First-principles data

According to r2SCAN+rVV10, C7H4BrF2NO in P212121 has a convex hull distance ΔE_hull of 292 meV/atom, a crystal binding energy relative to isolated atoms of 5.02 eV per atom and a density of 2.15 g/cc.
According to r2SCAN meta-GGA, YGeS in #139 has an Y 4d partial density of states at the Fermi level per eV per Y atom of 0.37, a Ge 4s partial density of states at the Fermi level per eV per Ge atom of 0.033, a Ge 4p partial density of states at the Fermi level per eV per Ge atom of 0.44 and a S 3p partial density of states at the Fermi level per eV per S atom of 0.054.
At the r2SCAN meta-GGA level, Sc₃P₂S in #164 shows an imaginary part of the interband dielectric function at 3 eV of 9.7 and an imaginary part of the interband dielectric function at 5 eV of 8.4.
According to r2SCAN+rVV10, Hg₄CdAs₂I₄ in #4 has a bulk elastic modulus of 28 GPa.
According to r2SCAN meta-GGA, Cu₄Ti₇S₁₆ in #160 has a formation enthalpy of -1.2 eV per atom.
According to r2SCAN meta-GGA, Zr6AlTe2 in P-62m has a √⟨u²⟩ per Cartesian component for Zr at 298 K of 0.081 Å, a √⟨u²⟩ per Cartesian component for Al at 298 K of 0.092 Å and a √⟨u²⟩ per Cartesian component for Te at 298 K of 0.077 Å.
According to r2SCAN meta-GGA, CaAlGeF in #129 has a √⟨u²⟩ per Cartesian component for Ca at 0 K of 0.054 Å, a √⟨u²⟩ per Cartesian component for Al at 0 K of 0.053 Å, a √⟨u²⟩ per Cartesian component for Ge at 0 K of 0.043 Å and a √⟨u²⟩ per Cartesian component for F at 0 K of 0.063 Å.
According to r2SCAN shifted to the HSE06 gap + SOC, Rb₃Bi(PO₄)₂ in #164 has a refractive index for 589 nm light polarised normal to the c axis of 1.74 and a refractive index nc at 589 nm of 1.75.